According to r²SCAN, TiMnCoSi (space group F-43m, No. 216) has a molar heat capacity at constant volume at 50 K of 4.8 J/(mol K), a molar heat capacity at constant volume at 100 K of 31.2 J/(mol K), a molar heat capacity at constant volume at 200 K of 70.4 J/(mol K), a molar heat capacity at constant volume at 298 K of 84.8 J/(mol K), a molar heat capacity at constant volume at 600 K of 95.6 J/(mol K) and a molar heat capacity at constant volume at 1000 K of 98.4 J/(mol K). At the r2SCAN+rVV10 level, Sr3Te2Se (space group P-3m1) shows a molar heat capacity at constant volume at 50 K of 75.6 J/(mol K), a molar heat capacity at constant volume at 100 K of 123.0 J/(mol K), a molar heat capacity at constant volume at 200 K of 142.2 J/(mol K), a molar heat capacity at constant volume at 298 K of 146.4 J/(mol K), a molar heat capacity at constant volume at 600 K of 148.8 J/(mol K) and a molar heat capacity at constant volume at 1000 K of 149.4 J/(mol K). At the r²SCAN level, SrZn(SeO4)2 (space group R-3, No. 148) shows a molar heat capacity at constant volume at 50 K of 54 J/(mol K), a molar heat capacity at constant volume at 100 K of 114 J/(mol K), a molar heat capacity at constant volume at 200 K of 184 J/(mol K), a molar heat capacity at constant volume at 298 K of 223 J/(mol K), a molar heat capacity at constant volume at 600 K of 272 J/(mol K) and a molar heat capacity at constant volume at 1000 K of 288 J/(mol K). At the r2SCAN+rVV10 level, KPrTe4 (space group P4/nbm, No. 125) shows a molar heat capacity at constant volume at 50 K of 82.8 J/(mol K), a molar heat capacity at constant volume at 100 K of 125.4 J/(mol K), a molar heat capacity at constant volume at 200 K of 142.8 J/(mol K), a molar heat capacity at constant volume at 298 K of 146.4 J/(mol K), a molar heat capacity at constant volume at 600 K of 148.8 J/(mol K) and a molar heat capacity at constant volume at 1000 K of 149.4 J/(mol K).